spinel trizirconium tetranitride / PET-OMat-S+D3(BJ) (machine-learned potential) / volume of the conventional unit cell: 753.5 Å³ / number of atoms in the cell: 56 / volume per atom: 13.46 Å³
Sr2IrPtSn4 (Amm2) / PBEsol / volume of the conventional unit cell: 383.9 Å³ / number of formula units Z: 2 / volume per atom: 23.99 Å³
Ni2RhPdSi2 (P4mm) / r2SCAN / volume of the conventional unit cell: 73.56 Å³ / number of formula units Z: 1
AuCuIn4 (P4/mmm) / HSE06 / volume of the conventional unit cell (Z = 1): 134.9 Å³
Sc3Cu3Sb4 (I-43d) / r2SCAN / volume of the conventional unit cell: 799.6 Å³ / number of formula units Z: 4 / volume per atom: 19.99 Å³
Hf2TiS6 (R-3) / vdW-DF2 / volume of the conventional unit cell (hexagonal axes, 27 atoms): 630.1 Å³
TaMo (Cmmm) / r2SCAN+D3(BJ)+SOC / volume of the conventional unit cell: 65.82 Å³ / number of formula units Z: 2 / volume per atom: 16.46 Å³
Y3Mg3AlSi2 (P-62m) / r2SCAN / volume of the conventional unit cell (Z = 1): 198.6 Å³
rock-salt yttrium monotelluride (Fm-3m) / r2SCAN / volume of the conventional unit cell (8 atoms): 234.4 Å³
ThB2O5 (C2/c) / r2SCAN / volume of the conventional unit cell: 813.4 Å³ / number of atoms in the cell: 64
C15H10BrClO (P-1) / r2SCAN+rVV10 / volume of the conventional unit cell: 603.1 Å³ / number of atoms in the cell: 56 / volume per atom: 10.77 Å³
HfCu23Al8 (Fm-3m) / r2SCAN / volume of the conventional unit cell: 1601 Å³ / number of formula units Z: 4
Rb2SmAcTe4 (P2/m) / r2SCAN+rVV10 / volume of the conventional unit cell (8 atoms): 323.9 Å³
CO2 (Cmce) / rev-vdW-DF2 / volume of the conventional unit cell (Z = 4): 171.9 Å³ / volume per atom: 14.32 Å³
Ag3AsCl6 (P21) / r2SCAN / volume of the conventional unit cell: 504.8 Å³ / number of formula units Z: 2
HfTi8C (P6_3/mmc) / r2SCAN / volume of the conventional unit cell: 333.4 Å³ / number of formula units Z: 2